Computed values

Compound, Functional, Result
Pm-3m MgAu(100) on Cmce LaOS(111), r²SCAN+rVV10, smallest cross-interface atomic separation 1.92 Å; interface dipole 1.27 eV
WTe2(001) covered by TaN(11-20) (P-62m), r²SCAN+rVV10, smallest cross-interface atomic separation 3.15 Å